{"compound": "Pt3P2", "space_group": "R-3m", "method": "DFT-r2SCAN", "formation enthalpy [eV/atom]": -0.25}
{"compound": "MoReSe4", "space_group": "Pmma", "system": "isolated sheet, 1L nanosheet", "method": "PBE+D3(BJ)", "cleavage energy [J/m²]": 0.61}
{"compound": "Rb2HgCoF6", "space_group": "Fm-3m", "method": "r2SCAN+U", "volumetric mass density [g/cm3]": 5.60}
{"compound": "TlCrCl3", "space_group": "C2221", "method": "r2SCAN+U", "formation enthalpy [eV/atom]": -1.29}
{"compound": "yttrium(III) iodide (YI3)", "space_group": "R-3", "method": "HSE06+D3", "net magnetic moment μ [Bohr magnetons per atom]": 0.00}
{"compound": "Tl2Sn2Se3", "space_group": "R-3m", "method": "DFT-PBE", "volumetric mass density [g/cm3]": 6.75, "formation energy ΔE_cp relative to the most competing phases [meV per atom]": 4, "cohesive energy E_c [eV/atom]": 3.01, "N(E_F) [per eV per atom]": 0.02}
{"compound": "antifluorite diiridium phosphide(111)", "system": "6.5 Å thin film", "method": "DFT-PBE", "calculated band gap [eV]": 0.00}
{"compound": "Hf3NiIr2Al3", "space_group": "P-62m", "method": "DFT-r2SCAN", "formation enthalpy [eV/atom]": -0.91}